First-principles data

Calculations on CsLaTe2 in R-3m (gap: HSE06) with the Bethe-Salpeter equation (on r2SCAN's bands) yield a binding energy of the lowest singlet exciton by the Bethe-Salpeter equation of 0.306 eV and a height of the lowest singlet exciton above the lowest triplet of 84.4 meV.

Calculations on BaGeTeO6 in P312, #149 (gap: G0W0) with the Bethe-Salpeter equation (on r2SCAN's bands) yield a binding energy of the lowest singlet exciton by the Bethe-Salpeter equation of 0.978 eV, a height of the first bright exciton above the lowest singlet of 415 meV, a separation of the lowest singlet from the first that isn't dark of 0.000 meV and a height of the lowest singlet exciton above the lowest triplet of 294.2 meV.